Simulation summary

Within r2SCAN+U+rVV10, rubidium thallium molybdenum bromide (Rb$_2$TlMoBr$_6$) [#59] is found to have a volume of 37.2 Å³/atom.

Within r2SCAN+D3(BJ)-ATM, ordered Hf$_{0.5}$Zr$_{0.5}$SnO$_4$ [#71] is found to have a mean electron effective mass of 0.38 m_e.